First-principles data

r²SCAN gives SrIr4Sn6 in I-42m a convex hull distance ΔE_hull of 0.0 meV per atom, an energy of cohesion of 4.98 eV atom⁻¹, a total density of states (TDOS) at E_F of 0.19 per eV per atom, a Sommerfeld constant without mass enhancement of 5.1 mJ/(mol K²), a density of 10.84 g cm⁻³ and a formation energy with SOC of -0.431 eV atom⁻¹.
r²SCAN gives Ag2 Ca3 Pd1 in P4/mmm, No. 123 a convex hull distance ΔE_hull of 27 meV per atom, an energy of cohesion of 3.10 eV atom⁻¹, a total density of states (TDOS) at E_F of 0.57 per eV per atom, a Sommerfeld constant without mass enhancement of 8.04 mJ/(mol K²) and a density of 5.14 g cm⁻³.
r²SCAN gives Al3 Au1 Y3 in C2/m, No. 12 a convex hull distance ΔE_hull of 26 meV per atom, an energy of cohesion of 4.43 eV atom⁻¹, a total density of states (TDOS) at E_F of 0.62 per eV per atom, a Sommerfeld constant without mass enhancement of 10.29 mJ/(mol K²), a density of 5.51 g cm⁻³ and a formation energy with SOC of -0.650 eV atom⁻¹.
r²SCAN gives La2TiRh4Si3 in P-4m2 a convex hull distance ΔE_hull of 0.0 meV per atom, an energy of cohesion of 5.89 eV atom⁻¹, a total density of states (TDOS) at E_F of 0.51 per eV per atom, a Sommerfeld constant without mass enhancement of 12.1 mJ/(mol K²) and a density of 7.62 g cm⁻³.